{"formula": "Hg2Sb3I", "sg": "C2/c", "xc": "r²SCAN+rVV10", "energy above hull [meV/atom]": 0.0, "cohesive energy [eV/atom]": 2.01, "density [g/cm³]": 7.61, "formation energy with spin-orbit coupling [eV/atom]": -0.123}
{"formula": "ordered CsSn0.5Ge0.5ClBr2", "sg": "Cm", "case": "2 + 2 superlattice", "xc": "DFT (PBEsol)", "remark": "doubtful: differences from other cells or methods may come from unequal k-meshes, smearings or other settings", "volume [Å³/atom]": 35.5}
{"formula": "AlMo6Ge", "sg": "Pm-3", "xc": "DFT (r2SCAN)", "superconducting gap [meV]": 0.22, "gap spread [%]": 39, "London penetration depth [nm]": 47, "coherence length [nm]": 350, "Sommerfeld coefficient with phonon enhancement [mJ/(K² mol of formula units)]": 15, "states of both spins at Fermi level [per eV per atom]": 0.52}
{"formula": "cubic TaC(100) on a trigonal Ag2F(01-11) substrate", "xc": "r²SCAN+rVV10", "work of separation [J/m²]": 1.75, "shortest distance across [Å]": 2.03, "contact potential [eV]": -1.03}
{"formula": "BeZnSe2", "sg": "I-42d", "case": "Be_Zn, in the growth that favours it most", "xc": "r²SCAN with HSE06 band edges", "formation energy with Fermi level at valence band top (charge 0) [eV]": 0.09, "formation energy with Fermi level at valence band top (charge -2) [eV]": 7.68}
{"formula": "Sc5S4Cl2", "sg": "R-3m", "xc": "DFT (r2SCAN)", "bulk modulus [GPa]": 39}
{"formula": "MnCa2SbO6", "sg": "P-1", "xc": "r²SCAN+U", "rms displacement at 298 K (Ca, a) [Å]": 0.081, "rms displacement at 298 K (Ca, b) [Å]": 0.079, "rms displacement at 298 K (Ca, c) [Å]": 0.082, "rms displacement at 298 K (Mn, a) [Å]": 0.067, "rms displacement at 298 K (Mn, b) [Å]": 0.067, "rms displacement at 298 K (Mn, c) [Å]": 0.054}
{"formula": "HfPd6Cd", "sg": "P4/mmm", "xc": "DFT (r2SCAN)", "lowest optical phonon at the zone centre (negative if imaginary) [cm⁻¹]": 87.84}
{"formula": "Ni2ZnO4", "sg": "I41/a", "case": "at 300 K", "xc": "r²SCAN+U", "frequency below which heat is carried in 100 nm grains (50%) [cm-1]": 103, "frequency below which heat is carried in 100 nm grains (90%) [cm-1]": 261}
{"formula": "Cu2InBS4", "sg": "I-4", "xc": "a calculation of effective masses (r²SCAN on HSE06's structure, without spin-orbit coupling)", "distance from the holes' edge to the other spin's [eV]": 0.00}
{"formula": "RbTlAgBr6", "sg": "C2", "xc": "r²SCAN+rVV10", "largest spin moment within a sphere [μB]": 0.31}
{"formula": "Ti2Ca3O7", "sg": "Cmcm", "xc": "DFT (r2SCAN)", "remark": "has imaginary modes; without LO-TO splitting", "top optical phonon [cm-1]": 832}
{"formula": "MoZrTi2Se8", "sg": "C2/m", "case": "atomically thin sheet, 1 layer", "xc": "HSEsol", "largest spin moment on one atom [μB]": 1.818}
{"formula": "Pd5Ru4", "sg": "I4/mmm", "xc": "r²SCAN+rVV10", "energy of formation [eV/atom]": 0.15}
{"formula": "V3Ta2MoC3", "sg": "P3m1", "xc": "DFT (PBEsol)", "energy of formation [eV/atom]": -0.49}
{"formula": "Na3BP2", "sg": "P21/c", "case": "Si on P's site, site 4e at 0.0 0.72 0.36", "xc": "r²SCAN with HSE06 band edges", "emission width at 300 K (electron capture at charge 0) [eV]": 0.38}
{"formula": "VMo3S4Se4", "sg": "Imm2", "xc": "rVV10", "density of states within about 0.4 eV of the Fermi level [states/eV per atom]": 0.343}
{"formula": "Cr7GaCa8F40", "sg": "P-1", "xc": "r²SCAN+U", "density [g/cm³]": 3.18, "energy above competing phases [meV/atom]": 6}
{"formula": "Ni2PtCoFe2", "sg": "P4mm", "xc": "PET-OMat-S (machine-learned potential)", "remark": "without LO-TO splitting", "top optical phonon [cm-1]": 267}
{"formula": "CuCeNa2F8", "sg": "P-1", "xc": "DFT (r2SCAN)", "mean electron mass [m_e]": 17.00}
{"formula": "GaLaBa2Se5", "sg": "Cmc21", "xc": "r²SCAN+rVV10 shifted to the HSE06 gap", "refractive index at long wavelengths": 2.44, "electronic permittivity": 5.94, "refractive index at 589 nm": 2.66, "birefringence at long wavelengths": 0.072, "birefringence at 589 nm": 0.149, "onset of direct absorption at 1 per μm [eV]": 1.93}
{"formula": "Co2ZnIn", "sg": "Pmmm", "xc": "DFT (r2SCAN)", "electrons per atom (filled shells, Co 3d)": 7.9, "band centre from the Fermi level (filled shells, Co 3d) [eV]": -2.39, "electrons per atom (filled shells, Zn 3d)": 10, "band centre from the Fermi level (filled shells, Zn 3d) [eV]": -7.55, "electrons per atom (filled shells, In 5s)": 1.2, "band centre from the Fermi level (filled shells, In 5s) [eV]": -6.92}
{"formula": "Fe41Ni30Zr7B22 amorphous alloy (at.%)", "xc": "DFT (r2SCAN)", "remark": "a learned potential made the glass", "harmonic heat capacity (100 K) [J/(g K)]": 0.228, "harmonic heat capacity (150 K) [J/(g K)]": 0.319, "harmonic heat capacity (200 K) [J/(g K)]": 0.375, "harmonic heat capacity (250 K) [J/(g K)]": 0.410, "harmonic heat capacity (300 K) [J/(g K)]": 0.434, "harmonic heat capacity (400 K) [J/(g K)]": 0.462}
{"formula": "Ti6C2O3N", "sg": "C2/m", "xc": "DFT (r2SCAN)", "states at the Fermi level per eV per atom of its element (Ti 3d)": 0.79, "states at the Fermi level per eV per atom of its element (C 2p)": 0.051, "states at the Fermi level per eV per atom of its element (O 2p)": 0.083, "states at the Fermi level per eV per atom of its element (N 2p)": 0.038}
{"formula": "In2CuPt9", "sg": "P4/mmm", "xc": "DFT (r2SCAN)", "field gradient Vzz (Cu) [×10²¹ V/m²]": 0.29, "field gradient's asymmetry (Cu)": 0.00, "quadrupole coupling size (Cu) [MHz]": 1.55, "highest NQR line (Cu) [MHz]": 0.774, "field gradient Vzz (In) [×10²¹ V/m²]": 0.33, "field gradient's asymmetry (In)": 0.00}
{"formula": "Ni2ScSi", "sg": "P63/mmc", "xc": "DFT (r2SCAN)", "remark": "metallic, and in good metals electrons carry most of the heat", "electronic thermal conductivity by Wiedemann Franz at 300 K [W/(m K)]": 54, "bulk over shear modulus": 1.85, "longitudinal sound speed [km/s]": 6.66, "transverse sound speed [km/s]": 3.73, "mean sound speed [km/s]": 4.15, "Debye temperature [K]": 518, "minimum lattice thermal conductivity [W/(m K)]": 1.4}
{"formula": "Al3Sr4Ge", "sg": "Pmm2", "xc": "DFT (r2SCAN)", "net moment [μB/atom]": 0.07}
{"formula": "RbYFeBr6", "sg": "C2", "xc": "r²SCAN+U+rVV10", "energy above hull [meV/atom]": 36, "density [g/cm³]": 3.72}
{"formula": "Ca6CBi2", "sg": "Fm-3m", "case": "temperature: 300", "xc": "Boltzmann equation in r²SCAN", "mean lattice thermal conductivity at 300 K by the Boltzmann equation in r2SCAN [W/(m K)]": 2.19, "lattice thermal conductivity in its worst direction at 300 K by the Boltzmann equation in r2SCAN [W/(m K)]": 2.19, "ratio of the best direction's lattice thermal conductivity to the worst's at 300 K by the Boltzmann equation in r2SCAN": 1.00, "mean width of the phonons, as a share of their frequency, at 300 K by the Boltzmann equation in r2SCAN [%]": 2.56, "share of the lattice thermal conductivity that is tunnelling between modes at 300 K by the Boltzmann equation in r2SCAN [%]": 7.86}
{"formula": "ordered Zn0.5Hg0.5Te0.25Se0.75", "sg": "Cm", "xc": "DFT (PBEsol)", "volume [Å³/atom]": 26.9}
{"formula": "rock-salt ZrC", "sg": "Fm-3m", "case": "+2% uniaxial strain along [111]", "xc": "HSEsol", "lowest optical phonon at the zone centre (negative if imaginary) [cm⁻¹]": 401.7}
{"formula": "TaSe2", "sg": "Fmm2", "xc": "DFT (r2SCAN)", "density of states within about 0.2 eV of the Fermi level [states/eV per atom]": 0.769, "mean Fermi velocity [10⁵ m/s]": 2.727}